Simulation summary

[PBE] InP [R-3m]: unit cell volume (hexagonal axes, Z = 6) = 320.1 Å³